Calculated properties

| Compound | Symmetry | Method | Remark | Result |
|---|---|---|---|---|
| B$_{2}$NP | R3m | SevenNet-l3i5 (machine-learned potential) | doubtful: it relaxed to a cell whose proportions differ from the given one's by over 8% | volume of the unit cell (hexagonal axes) 97.07 Å³; number of atoms in the cell 12 |
| MnP-type NiSi | Pnma | DFT-PBEsol | - | volume of the unit cell (Z = 4) 94.41 Å³; volume per atom 11.80 Å³ |
| hcp Sc | P63/mmc | DFT (r2SCAN) | - | conventional cell volume 49.90 Å³; number of atoms in the cell 2 |
| K6ZnBi5 | Pmmn | r2SCAN+rVV10 | - | cell volume 955.9 Å³; number of atoms in the cell 24 |
| Sn2BeCd3Se6 | P3m1 | DFT-PBEsol | - | volume of the unit cell (12 atoms) 342.6 Å³ |
| MoTi | Pmm2 | DFT (r2SCAN) | - | volume of the conventional unit cell 128.2 Å³; number of atoms in the cell 8 |
| Lu12AuTa3O26(O2) | P2 | r2SCANh | - | volume of the conventional unit cell 566.7 Å³; number of formula units Z 1; volume per atom 12.88 Å³ |
| Ag$_{3}$PO$_{4}$ | R3c | DFT (r2SCAN) | - | cell volume V (hexagonal axes) 655.7 Å³; number of atoms in the cell 48 |
| CaLi$_{2}$SiO$_{4}$ | I-42m | DFT-PBEsol | - | unit cell volume 162.6 Å³; number of atoms in the cell 16; volume per atom 10.16 Å³ |
| WKSbO$_{6}$ | P4/nmm | DFT (r2SCAN) | - | conventional cell volume 233.5 Å³; number of atoms in the cell 18 |
| In$_{2}$BaTeSe$_{3}$ | C2 | DFT-PBEsol | - | volume of the conventional unit cell (Z = 2) 445.7 Å³; volume per atom 31.84 Å³ |
| FeRh2Al3 | P4/mmm | DFT-PBEsol | - | conventional cell volume (6 atoms) 75.24 Å³ |
| Pd$_{2}$CaGeSi | I4mm | DFT (LDA) | - | volume of the unit cell (10 atoms) 173.0 Å³ |
| MoLaO$_{4}$ | I4$_{1}$/a | DFT-PBEsol | - | unit cell volume 333.1 Å³; number of formula units Z 4 |
| Zn$_{2}$IrFe$_{2}$RuTi$_{2}$ | P-4m2 | DFT-PBEsol | - | volume of the conventional unit cell (8 atoms) 104.2 Å³; volume per atom 13.02 Å³ |
| Sn$_{5}$As$_{6}$ | R-3m | DFT (r2SCAN) | - | cell volume V (hexagonal axes) 798.3 Å³; number of formula units Z 3 |
| NiCoCaAs$_{2}$ | I-4m2 | DFT-PBEsol | - | unit cell volume (10 atoms) 159.3 Å³ |
| Al$_{2}$LuLaO$_{6}$ | P4/mmm | hybrid DFT (HSE06) | - | unit-cell volume 102.7 Å³; number of atoms in the cell 10 |
| PtCs$_{2}$P$_{6}$ | P-31m | DFT (r2SCAN) | - | unit cell volume (9 atoms) 261.0 Å³ |
| TcCoO$_{3}$ | R-3 | r2SCAN+U | - | unit cell volume (hexagonal axes) 323.1 Å³; number of formula units Z 6 |
| MgHf2C | R3m | DFT-PBEsol | - | volume of the conventional unit cell (hexagonal axes, 12 atoms) 214.2 Å³ |
| Mg$_{2}$CaSb$_{2}$ | P-3m1 | DFT (r2SCAN) | - | cell volume 142.4 Å³; number of formula units Z 1 |
| AgRhC$_{2}$O$_{6}$ | R-3c | r2SCAN+D4 | - | unit cell volume (hexagonal axes) 646.8 Å³; number of atoms in the cell 60 |
| rhombohedral KNbO3 | R3m | DFT-PBEsol | - | conventional cell volume (hexagonal axes, 15 atoms) 192.8 Å³ |